Calculated properties

formula, symmetry, system, theory, remark, result
tetragonal Ca4GeSe5, I4, temp. 300 K, r2SCAN+rVV10, -, "phonon thermal conductivity in the a direction inside one 100 nm grain 1.8 W/mK; single-grain lattice thermal conductivity κl (b axis, 100 nm grain) 1.8 W/mK; κL ∥ c (within one 100 nm grain) 1.9 W/mK"
monoclinic Li2P2S6, C2/m, p-type carriers, r2SCAN with spin–orbit coupling, -, maximum PF/τ at 300 K 15 ×10¹⁰ W/(m K² s); maximum PF/τ at 600 K 35 ×10¹⁰ W/(m K² s); maximum PF/τ at 900 K 46 ×10¹⁰ W/(m K² s)
triclinic Ag6Mo10O33, P-1, "strontium-for-silver substitution, Wyckoff position 2i (0.16, 0.48, 0.21)", r2SCAN with HSE06 band edges, further charges may be stable, "zero-phonon line for hole capture in charge state 0 2.42 eV; relaxation energy for hole capture in charge state 0 0.55 eV; average phonon energy ⟨ħω⟩ for hole trapping at a defect of charge 0 81 meV; classical barrier ΔEb for non-radiative hole capture in the 0 charge state 1.56 eV; photoluminescence peak energy for radiative recombination of a valence-band hole with the defect in charge state 0 1.86 eV; PL FWHM (300 K, hole capture, initial charge 0) 0.52 eV"
tetragonal DyNbO4, I4_1/a, oxygen vacancy defect, r2SCAN with HSE06 band edges, further charges may be stable, number of singly occupied orbitals in the +2 charge state 0.00; number of singly occupied orbitals in the +1 charge state 1; number of singly occupied orbitals in the 0 charge state 0.00
cubic MoNi3Te4, P-43m, -, r2SCAN meta-GGA, -, ⟨q_Bader⟩(Ni) 0.04 e; ⟨q_Bader⟩(Mo) 0.72 e; ⟨q_Bader⟩(Te) -0.21 e
Sm2OSeF2, P63/m, at 600 K, r2SCAN meta-GGA, -, phonon frequency below which 50% of the heat is carried 52 cm-1; phonon frequency below which 90% of the heat is carried 136 cm-1
Ba2Ag3Zn4Ga, P-4m2, -, r2SCAN meta-GGA, -, distance between the nearest silver and zinc atoms 2.65 Å; distance between the nearest zinc and gallium atoms 2.65 Å; distance between the nearest barium and silver atoms 3.52 Å
cubic Co7Ge6Zr4, Im-3m, -, "r2SCAN, for the best-conducting or the mean polarisation", above a zero of ε1 at 0.16 eV that is too damped to count, first plasmon energy Ep (best-conducting or mean polarisation) 18.56 eV